At the DFT (PBE) level, tetragonal HoVRu5Ge2 in P4/mmm, #123 shows a unit cell volume of 142.2 Å³, a number of atoms in the cell of 9 and a volume per atom of 15.80 Å³. According to r2SCAN+rVV10, 1T-HfS2 in P-3m1 has a unit cell volume of 66.78 Å³ and a number of atoms in the cell of 3. According to DFT (PBEsol), tetragonal magnesium titanium trioxide in P4mm, #99 has a unit cell volume (5 atoms) of 61.20 Å³. At the DFT (r2SCAN) level, rhombohedral ordered Hf0.5Zr0.5N in R-3m, #166 shows a unit cell volume (hexagonal axes, 12 atoms) of 141.6 Å³. At the r2SCAN+rVV10 level, triclinic Au2CmBr5 in P-1, #2 shows a unit cell volume of 2305 Å³ and a number of atoms in the cell of 80. According to DFT (r2SCAN), rhombohedral Pd3Zn2Al2 in R-3m, #166 has a unit cell volume (hexagonal axes) of 319.3 Å³ and a number of formula units Z of 3. At the DFT (r2SCAN) level, orthorhombic carborundum in Pmma, #51 shows a unit cell volume (8 atoms) of 85.13 Å³. At the DFT (PBEsol) level, orthorhombic Sc4SbS2 in Cmcm, #63 shows a unit cell volume of 552.3 Å³, a number of formula units Z of 4 and a volume per atom of 19.72 Å³.